Calculated properties

Q: What does r2SCAN meta-GGA give for ScNi<sub>6</sub>Al<sub>6</sub> [Immm]?
A: The mean Bader basin volume (Sc) is 10.9 Å³, the mean Bader basin volume (Ni) is 17.5 Å³ and the mean Bader basin volume (Al) is 8.7 Å³.

Q: What does r2SCAN meta-GGA give for Pu<sub>5</sub>Pt<sub>3</sub> [P6<sub>3</sub>/mcm]?
A: The mean Bader basin volume (Pu) is 22.7 Å³ and the mean Bader basin volume (Pt) is 26.8 Å³.

Q: What does r2SCAN+rVV10 give for C<sub>14</sub>H<sub>9</sub>Cu<sub>2</sub>N<sub>5</sub>S<sub>2</sub> [P2<sub>1</sub>]?
A: The mean Bader basin volume (Cu) is 13.9 Å³, the mean Bader basin volume (C) is 10.0 Å³, the mean Bader basin volume (N) is 15.2 Å³, the mean Bader basin volume (H) is 5.5 Å³ and the mean Bader basin volume (S) is 24.9 Å³.

Q: What does r2SCAN meta-GGA give for YNi<sub>4</sub>Pt [F-43m]?
A: The mean Bader basin volume (Y) is 12.7 Å³, the mean Bader basin volume (Ni) is 12.1 Å³ and the mean Bader basin volume (Pt) is 20.3 Å³.

Task: estimate the r2SCAN+rVV10 result for SrAgBi [P6<sub>3</sub>/mmc].
Answer: mean Bader basin volume (Sr) 20.8 Å³, mean Bader basin volume (Ag) 27.0 Å³ and mean Bader basin volume (Bi) 40.9 Å³

Q: What does r2SCAN+U give for K<sub>6</sub>Co<sub>2</sub>O<sub>7</sub> [P2<sub>1</sub>/c]?
A: The mean Bader basin volume (K) is 20.2 Å³, the mean Bader basin volume (Co) is 9.1 Å³ and the mean Bader basin volume (O) is 18.5 Å³.

Q: What does r2SCAN meta-GGA give for Ba<sub>4</sub>Ru<sub>2</sub>WO<sub>12</sub> [R3m]?
A: The mean Bader basin volume (Ba) is 21.2 Å³, the mean Bader basin volume (Ru) is 10.0 Å³, the mean Bader basin volume (W) is 8.8 Å³ and the mean Bader basin volume (O) is 12.4 Å³.

Q: What does r2SCAN meta-GGA give for KAuP<sub>2</sub> [C2/c]?
A: The mean Bader basin volume (K) is 20.1 Å³, the mean Bader basin volume (Au) is 28.9 Å³ and the mean Bader basin volume (P) is 23.9 Å³.

Q: What does r2SCAN meta-GGA give for BaAg<sub>2</sub>Nb<sub>2</sub>O<sub>7</sub> [Imm2]?
A: The mean Bader basin volume (Ag) is 20.2 Å³, the mean Bader basin volume (Ba) is 20.2 Å³, the mean Bader basin volume (Nb) is 9.2 Å³ and the mean Bader basin volume (O) is 13.5 Å³.

Q: What does r2SCAN+rVV10 give for Sr<sub>2</sub>YZrAs<sub>4</sub> [P2/m]?
A: The mean Bader basin volume (Sr) is 19.2 Å³, the mean Bader basin volume (Y) is 15.6 Å³, the mean Bader basin volume (Zr) is 15.0 Å³ and the mean Bader basin volume (As) is 34.9 Å³.

Task: estimate the r2SCAN meta-GGA result for Hf<sub>3</sub>Ni<sub>12</sub>Zn [P4/mmm].
Answer: mean Bader basin volume (Hf) 11.9 Å³, mean Bader basin volume (Ni) 12.4 Å³ and mean Bader basin volume (Zn) 10.6 Å³

Q: What does r2SCAN+U give for FeP<sub>3</sub>O<sub>11</sub> [C2/c]?
A: The mean Bader basin volume (Fe) is 7.4 Å³, the mean Bader basin volume (P) is 3.0 Å³ and the mean Bader basin volume (O) is 15.7 Å³.